First-principles data

Tm6Zn23 (Fm-3m) | r2SCAN | energy above hull 13 meV/atom | states at Fermi level 0.29 per eV per atom | unenhanced Sommerfeld coefficient 19.7 mJ/(mol K²) | density 8.69 g/cm³
Ca4CuIn (C2/c) | r2SCAN | energy above hull 82 meV/atom | cohesive energy 2.65 eV/atom | states at Fermi level 0.61 per eV per atom | unenhanced Sommerfeld coefficient 8.70 mJ/(mol K²) | density 3.05 g/cm³
Ni6InP (R-3m) | r2SCAN | energy above hull 114 meV/atom | cohesive energy 4.39 eV/atom | states at Fermi level 0.78 per eV per atom | unenhanced Sommerfeld coefficient 14.64 mJ/(mol K²) | density 8.91 g/cm³
Co4Al3Ge (Pmmm) | r2SCAN | energy above hull 27 meV/atom | cohesive energy 4.60 eV/atom | states at Fermi level 0.26 per eV per atom | unenhanced Sommerfeld coefficient 4.80 mJ/(mol K²) | density 7.02 g/cm³
V3WCr4 (P4/mmm) | r2SCAN | energy above hull 70 meV/atom | cohesive energy 4.45 eV/atom | states at Fermi level 0.75 per eV per atom | unenhanced Sommerfeld coefficient 14.16 mJ/(mol K²) | density 8.77 g/cm³ | formation energy with spin-orbit coupling 0.048 eV/atom
MgIr2Al (Fm-3m) | r2SCAN | energy above hull 6 meV/atom | cohesive energy 5.65 eV/atom | states at Fermi level 0.23 per eV per atom | unenhanced Sommerfeld coefficient 2.20 mJ/(mol K²) | density 13.02 g/cm³ | formation energy with spin-orbit coupling -0.735 eV/atom
Nb14VPt (P4/mmm) | r2SCAN | energy above hull 9 meV/atom | cohesive energy 6.40 eV/atom | states at Fermi level 0.89 per eV per atom | unenhanced Sommerfeld coefficient 33.4 mJ/(mol K²) | density 9.17 g/cm³ | formation energy with spin-orbit coupling -0.124 eV/atom
MgZr6O12 (R-3) | r2SCAN | energy above hull 66 meV/atom | cohesive energy 7.19 eV/atom | states at Fermi level 0.20 per eV per atom | unenhanced Sommerfeld coefficient 8.7 mJ/(mol K²) | density 5.68 g/cm³
Mg2VRh3 (P4/mmm) | r2SCAN | energy above hull 39 meV/atom | cohesive energy 4.58 eV/atom | states at Fermi level 0.64 per eV per atom | unenhanced Sommerfeld coefficient 9.06 mJ/(mol K²) | density 7.90 g/cm³
La4AgAuN (Cmcm) | r2SCAN | energy above hull 67 meV/atom | cohesive energy 4.57 eV/atom | states at Fermi level 0.94 per eV per atom | unenhanced Sommerfeld coefficient 15.47 mJ/(mol K²) | density 7.45 g/cm³ | formation energy with spin-orbit coupling -0.757 eV/atom
BaIn (I4/mmm) | r2SCAN | energy above hull 7 meV/atom | cohesive energy 2.79 eV/atom | states at Fermi level 0.77 per eV per atom | unenhanced Sommerfeld coefficient 3.66 mJ/(mol K²) | density 5.58 g/cm³
Mg2AuGe (P4/mmm) | r2SCAN | energy above hull 125 meV/atom | cohesive energy 2.99 eV/atom | states at Fermi level 0.31 per eV per atom | unenhanced Sommerfeld coefficient 2.96 mJ/(mol K²) | density 7.38 g/cm³ | formation energy with spin-orbit coupling -0.317 eV/atom
Mg6AuGa2 (P-62m) | r2SCAN | energy above hull 5 meV/atom | cohesive energy 2.43 eV/atom | states at Fermi level 0.35 per eV per atom | unenhanced Sommerfeld coefficient 7.47 mJ/(mol K²) | density 4.55 g/cm³ | formation energy with spin-orbit coupling -0.284 eV/atom
Nd12Re5C15 (P-62m) | r2SCAN (remark: 4f levels left out) | energy above hull 0.0 meV/atom | states at Fermi level 0.21 per eV per atom | unenhanced Sommerfeld coefficient 15.4 mJ/(mol K²) | density 8.41 g/cm³ | formation energy with spin-orbit coupling -0.391 eV/atom
YVFe10Co (Imm2) | r2SCAN | energy above hull 38 meV/atom | cohesive energy 4.68 eV/atom | states at Fermi level 0.47 per eV per atom | unenhanced Sommerfeld coefficient 14.6 mJ/(mol K²) | density 7.33 g/cm³
Zr6As2O (C2/m) | r2SCAN | energy above hull 38 meV/atom | cohesive energy 6.07 eV/atom | states at Fermi level 0.54 per eV per atom | unenhanced Sommerfeld coefficient 11.43 mJ/(mol K²) | density 7.11 g/cm³